First-principles data

PBEsol gives CoSnO3 (cobalt metastannate) (R-3, No. 148) (-2% [0001] uniaxial strain) a computed energy band gap of 0.00 eV.
HSE06 predicts that Mn2 Pd1 Sc3 (P4/mmm, No. 123) has a computed energy band gap of 0.00 eV.
r²SCAN+rVV10 gives As2 Ba2 Fe1 (Ibam, No. 72) a computed energy band gap of 0.00 eV.
r2SCAN predicts that Co1 Ni1 P6 (C2/m, No. 12) has a computed energy band gap of 0.00 eV.